DFT results

DFT (r2SCAN) run on GaN(0001) contacted by Pt(001), with hydrogen in an interstitial site at the interface, 1.42×10¹⁴ per cm² (remark: a lone dopant may differ; an idealized interface; this method failed its lab check on Si and Ge) finished: shift of the electron barrier (doped less clean) = -0.02 eV
hybrid DFT (HSE06) run on sulfur replacing silicon at the sevenfold interface between CoSi2(001) and Si(001), 1.69×10¹⁴ per cm² (remark: another sort of site lies lower; a lone dopant may differ; an idealized interface; the same calculation in r2SCAN failed its lab check) finished: shift of the electron barrier (doped less clean) = -0.18 eV
hybrid DFT (HSE06) run on Ge impurity on a mixed (Ga,In) site at the interface between TiN(001) and In0.5Ga0.5As(001), 1.44×10¹⁴ per cm² (remark: the Fermi level reaches a band edge; a coarse k-mesh; an idealized interface; the same calculation in r2SCAN failed its lab check on Si and Ge) finished: shift of the electron barrier (doped less clean) = -0.08 eV